Computed values

Crystal	Symmetry	Theory	Result
AlBa3O4F	#62	HSE06 hybrid DFT	calculated least direct gap 5.82 eV; calculated band gap with spin-orbit coupling 5.76 eV
Pd4Ca2As3	#119	DFT (PBEsol)	density 6.99 g/cm³; energy above competing phases 30 meV/atom; states at Fermi level 0.42 per eV per atom